Simulation summary

Ga3AlIn2N6 [#157] was studied in PBEsol, where its unit-cell volume equals 149.6 Å³ and its number of formula units Z equals 1.